{"compound": "RuRh2Pt", "space_group": "I-4m2, No. 119", "method": "r2SCAN", "worst-axis ρ_0λ [×10⁻¹⁶ Ω m²]": 5.49}
{"compound": "Ba4Ag3Sn", "space_group": "Pmm2, No. 25", "method": "r2SCAN", "worst-axis ρ_0λ [×10⁻¹⁶ Ω m²]": 77.7}
{"compound": "CaMgIn2", "space_group": "P4/mmm, No. 123", "method": "r2SCAN", "worst-axis ρ_0λ [×10⁻¹⁶ Ω m²]": 11.6}
{"compound": "ZnAlB", "space_group": "P-3m1", "method": "r2SCAN", "worst-axis ρ_0λ [×10⁻¹⁶ Ω m²]": 18.1}
{"compound": "PdAgAu14", "space_group": "Amm2", "method": "r2SCAN", "worst-axis ρ_0λ [×10⁻¹⁶ Ω m²]": 12.9}
{"compound": "La2Ag2Ga3", "space_group": "C2/m, No. 12", "method": "r2SCAN", "worst-axis ρ_0λ [×10⁻¹⁶ Ω m²]": 24.5}
{"compound": "Cr2FeIr", "space_group": "Immm, No. 71", "method": "r2SCAN", "worst-axis ρ_0λ [×10⁻¹⁶ Ω m²]": 27.6}
{"compound": "Ti3IrPd2", "space_group": "P4/mmm", "method": "r2SCAN", "worst-axis ρ_0λ [×10⁻¹⁶ Ω m²]": 12.4}
{"compound": "VPt9Ga2", "space_group": "P4/mmm", "method": "r2SCAN", "worst-axis ρ_0λ [×10⁻¹⁶ Ω m²]": 16.9, "degree of spin polarization of the current [%]": 4}
{"compound": "Bi2CuSnSe5", "space_group": "Cmc2_1, No. 36", "method": "r2SCAN+rVV10", "worst-axis ρ_0λ [×10⁻¹⁶ Ω m²]": 60.3}
{"compound": "Ag6GaAl", "space_group": "P4/mmm, No. 123", "method": "r2SCAN", "worst-axis ρ_0λ [×10⁻¹⁶ Ω m²]": 9.90}
{"compound": "Mg5PdZn2", "space_group": "I4/mcm, No. 140", "method": "r2SCAN", "worst-axis ρ_0λ [×10⁻¹⁶ Ω m²]": 14.2}
{"compound": "BaCa2Zn2Si2", "space_group": "R-3m, No. 166", "method": "r2SCAN", "worst-axis ρ_0λ [×10⁻¹⁶ Ω m²]": 105}
{"compound": "Ag5Au2Zn4", "space_group": "C2/m", "method": "r2SCAN", "worst-axis ρ_0λ [×10⁻¹⁶ Ω m²]": 12.8}
{"compound": "ZrCuAu", "space_group": "I4mm, No. 107", "method": "r2SCAN", "worst-axis ρ_0λ [×10⁻¹⁶ Ω m²]": 45.9}
{"compound": "YMn3Ge2", "space_group": "C2/m", "method": "r2SCAN", "worst-axis ρ_0λ [×10⁻¹⁶ Ω m²]": 88.8}
{"compound": "Mg8PdPt2", "space_group": "Immm, No. 71", "method": "r2SCAN", "worst-axis ρ_0λ [×10⁻¹⁶ Ω m²]": 24.9}
{"compound": "Y6PdSe2S3", "space_group": "C2/m, No. 12", "method": "r2SCAN", "worst-axis ρ_0λ [×10⁻¹⁶ Ω m²]": 38.5}
{"compound": "HfTaMn2Ir2Al2", "space_group": "P-4m2, No. 115", "method": "r2SCAN", "worst-axis ρ_0λ [×10⁻¹⁶ Ω m²]": 27.4}
{"compound": "LuPd2Si2", "space_group": "I4/mmm", "method": "r2SCAN", "worst-axis ρ_0λ [×10⁻¹⁶ Ω m²]": 14.3}
{"compound": "Hf3RhCu2Al3", "space_group": "P-62m, No. 189", "method": "r2SCAN", "worst-axis ρ_0λ [×10⁻¹⁶ Ω m²]": 22.4}
{"compound": "Zr6In2Al", "space_group": "P-62m, No. 189", "method": "r2SCAN", "worst-axis ρ_0λ [×10⁻¹⁶ Ω m²]": 48.2}
{"compound": "Zr2Co3Ru", "space_group": "P63/mmc", "method": "r2SCAN", "worst-axis ρ_0λ [×10⁻¹⁶ Ω m²]": 21.1}
{"compound": "iron monoaluminide", "space_group": "Cmmm, No. 65", "method": "r2SCAN", "worst-axis ρ_0λ [×10⁻¹⁶ Ω m²]": 34.3}